{"compound": "orthorhombic Y3MgRhIr2In2", "space_group": "Amm2, orthorhombic", "method": "r2SCAN meta-GGA", "volume-specific absorption cross-section σ_abs/V of a small sphere in H₂O (400–700 nm) [μm²/μm³]": 16, "volume-specific absorption cross-section σ_abs/V of a small sphere in H₂O (700–1350 nm) [μm²/μm³]": 5.4}
{"compound": "tetragonal PuS2", "space_group": "P4/nmm, tetragonal", "method": "r2SCAN meta-GGA", "density ρ [g/cm³]": 8.28, "experiment": "PuS2 (phase not stated): density 7.97 g/cm³ (pycnometry)"}
{"compound": "monoclinic C6H12N2S4", "space_group": "C2/m, monoclinic", "method": "r²SCAN+rVV10", "closest C–H contact distance [Å]": 1.09, "closest C–N contact distance [Å]": 1.29, "closest C–S contact distance [Å]": 1.74}
{"compound": "CrWO2Cl4", "space_group": "C2/m", "method": "r²SCAN+U+rVV10", "remark": "the magnetic order is undecided", "magnetic moment [μB per atom]": 0.50}
{"compound": "orthorhombic MnCoB", "space_group": "Fmmm, orthorhombic", "method": "r2SCAN meta-GGA", "Mn 3d PDOS at EF (states/eV/Mn atom)": 0.54, "Co 3d PDOS at EF (states/eV/Co atom)": 0.32, "B 2p PDOS at EF (states/eV/B atom)": 0.11}
{"compound": "tetragonal FeCo2", "space_group": "P4/mmm, tetragonal", "method": "RPBE", "remark": "on (110)", "Cdl (RPBE) [μF/cm²]": 21.0, "DFT-RPBE potential of zero charge (pzc) [V]": -0.16}
{"compound": "orthorhombic Al5O3N3", "space_group": "Pmm2, orthorhombic", "system": "conduction electrons", "method": "HSE06+SOC", "Seebeck coefficient at 600 K and a carrier concentration of 1e+18 cm⁻³ [μV K⁻¹]": -528, "Seebeck coefficient at 600 K and a carrier concentration of 1e+19 cm⁻³ [μV K⁻¹]": -333, "Seebeck coefficient at 600 K and a carrier concentration of 1e+20 cm⁻³ [μV K⁻¹]": -163, "Seebeck coefficient at 600 K and a carrier concentration of 1e+21 cm⁻³ [μV K⁻¹]": -66}
{"compound": "hexagonal TiNbVB6", "space_group": "P-6m2, hexagonal", "method": "r2SCAN meta-GGA", "bulk modulus K [GPa]": 264}